Calculated properties

Sc3AsSe6 (#1) was studied in r2SCAN+rVV10, where its atomic volume equals 24 Å3/atom.